orthorhombic Rb2PdP2 (space group Cmcm, no. 63), element: Rb / r2SCAN+rVV10 / lowest phonon frequency among zone-center optical and cell-doubling modes (dispersion-corrected r2SCAN): 34 cm^-1